When InAuNd in P-62m is calculated with DFT (r2SCAN), the cell volume V (9 atoms) is 218.8 Å³ and the volume per atom is 24.31 Å³. When Ag$_2$SbTe$_2$Se in Cmc2$_1$ is calculated with MACE-MPA-0 (machine-learned potential), the cell volume V is 788.3 Å³, the number of atoms in the cell is 24 and the volume per atom is 32.85 Å³. When ScSeF in C2/m is calculated with vdW-DF, the cell volume V (Z = 4) is 231.1 Å³. When Cu$_3$Pt$_4$ in R3 is calculated with DFT (PBEsol), the cell volume V (hexagonal axes) is 285.9 Å³, the number of formula units Z is 3 and the volume per atom is 13.62 Å³. When HgLi$_2$O$_2$ in I4/mmm is calculated with r²SCAN+D4, the cell volume V is 138.0 Å³ and the number of atoms in the cell is 10. We ran PET-OMAD-S (machine-learned potential) on YKS$_2$ in R-3m and found that its cell volume V (hexagonal axes) is 300.0 Å³ and its number of formula units Z is 3. When AuLaO$_3$ in P2$_1$/m is calculated with DFT (r2SCAN), the cell volume V (Z = 2) is 157.7 Å³. When InGaS2 in I4/mcm is calculated with DFT (r2SCAN), the cell volume V is 375.7 Å³, the number of formula units Z is 4 and the volume per atom is 23.48 Å³. When NaMgAl(CN2)F4 in Pnma is calculated with DFT (r2SCAN), the cell volume V (Z = 4) is 461.6 Å³. We ran DFT (r2SCAN) on CdLi$_2$SiO$_4$ in Pnma and found that its cell volume V is 352.6 Å³ and its number of formula units Z is 4. We ran DFT (r2SCAN) on ZrLi$_2$K$_2$O$_4$ in C2/m and found that its cell volume V is 232.7 Å³ and its number of atoms in the cell is 18. When CsHSe in P2$_1$/m is calculated with DFT (r2SCAN), the cell volume V (6 atoms) is 205.8 Å³. We ran MS2 on potassium auride in Pm-3m and found that its cell volume V is 60.51 Å³, its number of atoms in the cell is 2 and its volume per atom is 30.25 Å³. We ran DFT (r2SCAN) on Mg$_2$GeSn in I4/mmm and found that its cell volume V is 168.7 Å³, its number of formula units Z is 2 and its volume per atom is 21.09 Å³. When LaOs2Zn2C in P4/mmm is calculated with DFT (PBEsol), the cell volume V is 93.91 Å³, the number of atoms in the cell is 6 and the volume per atom is 15.65 Å³. We ran PET-OMat-S (machine-learned potential) on Co$_2$Zr$_2$AsSb in R3m and found that its cell volume V (hexagonal axes, 18 atoms) is 319.7 Å³. We ran rev-vdW-DF2 on TaTeSe in Cm and found that its cell volume V is 294.4 Å³ and its number of atoms in the cell is 12. We ran DFT (r2SCAN) on Au2Ag3 in R-3m and found that its cell volume V (hexagonal axes) is 260.8 Å³ and its number of atoms in the cell is 15. We ran N12 on SnCuNiPd in Pmmm and found that its cell volume V is 56.50 Å³, its number of formula units Z is 1 and its volume per atom is 14.12 Å³. When Bi$_3$SnPt$_4$HfY$_3$ in P-43m is calculated with DFT (r2SCAN), the cell volume V (Z = 1) is 289.9 Å³. When marcasite-type ruthenium diantimonide is calculated with r²SCAN+rVV10, the cell volume V (Z = 2) is 127.6 Å³ and the volume per atom is 21.27 Å³. When Al$_2$CuAgS$_4$ in I-42m is calculated with DFT (r2SCAN), the cell volume V (16 atoms) is 315.2 Å³. We ran PET-OMAD-S (machine-learned potential) on AlLiC in P6$_3$/mmc and found that its cell volume V (Z = 2) is 70.80 Å³. We ran DFT-LDA on Ti$_7$ZrSi$_8$ in Pmmm and found that its cell volume V is 228.0 Å³ and its number of formula units Z is 1. We ran DFT-LDA on WPI in P-6m2 and found that its cell volume V (Z = 2) is 117.9 Å³ and its volume per atom is 19.64 Å³. We ran DFT (PBEsol) on ZnRbP in P6$_3$/mmc and found that its cell volume V (Z = 2) is 152.8 Å³ and its volume per atom is 25.46 Å³. We ran DFT (r2SCAN) on Mg2NbN3 in C2/c and found that its cell volume V (Z = 4) is 294.2 Å³. We ran DFT (r2SCAN) on dicobalt carbide in Pnnm and found that its cell volume V (6 atoms) is 54.06 Å³. We ran DFT (PBE) on cesium strontium chloride in Cmcm and found that its cell volume V is 716.6 Å³ and its number of atoms in the cell is 20. We ran DFT (PBEsol) on SrCaAsI in Pmm2 and found that its cell volume V is 172.9 Å³ and its number of formula units Z is 1. We ran DFT (PBEsol) on Ru$_3$Ti in P6$_3$/mmc and found that its cell volume V is 110.2 Å³, its number of formula units Z is 2 and its volume per atom is 13.77 Å³. We ran PET-MAD-S 1.6 (machine-learned potential) on GaIn$_4$As$_2$Sb$_3$ in Cm and found that its cell volume V is 621.6 Å³ and its number of atoms in the cell is 20.